crystal	space group	functional	wavelength (dip in reflectance) [nm]	reflectance (dip in reflectance) [%]
La2Ni7Al12	P-6	r²SCAN	560	50
Ca3Rh4Al12	No. 194	r²SCAN	620	43
IrO2	Pa-3	r²SCAN	500	15
ScRuH	Pmma	r²SCAN	460	44